DFT results

Compound & Symmetry & Theory & Result \\
\hline
La$_4$RuBrCl$_3$ & P-1, triclinic & HSEsol & volume of the conventional unit cell (Z = 2) 557.3 Å³; volume per atom 30.96 Å³ \\
Nb$_3$WS$_8$ & R3m, rhombohedral & r2SCAN+rVV10 & volume of the conventional unit cell (hexagonal axes, Z = 3) 692.3 Å³; volume per atom 19.23 Å³ \\
BaPbSnBiO$_6$ & F-43m, cubic & MACE-MPA-0 (machine-learned potential) & volume of the conventional unit cell (Z = 4) 633.3 Å³ \\
molybdenum (Mo) & Fddd, orthorhombic & r2SCAN+SOC & volume of the conventional unit cell (8 atoms) 127.3 Å³; volume per atom 15.92 Å³ \\